{"formula": "trigonal Mn2PBr", "sg": "P3m1", "xc": "rVV10", "unit cell volume [Å³]": 89.46, "number of formula units Z": 1}
{"formula": "orthorhombic MgCu2Zn10", "sg": "Fmmm", "xc": "r2SCAN", "unit cell volume [Å³]": 748.8, "number of atoms in the cell": 52}
{"formula": "Ti5TaN6", "sg": "C2/m", "xc": "r2SCAN", "unit cell volume (24 atoms) [Å³]": 232.6}
{"formula": "orthorhombic Y4BS3", "sg": "Cmmm", "xc": "r2SCAN", "unit cell volume (Z = 2) [Å³]": 335.5}